First-principles data

r²SCAN run on PtZn2 in P-3m1, No. 164 finished: volume of the unit cell = 43.74 Å³, number of atoms in the cell = 3, volume per atom = 14.58 Å³
GGA-PBE run on TiNi4Zn in Amm2, No. 38 finished: volume of the unit cell (12 atoms) = 143.5 Å³, volume per atom = 11.96 Å³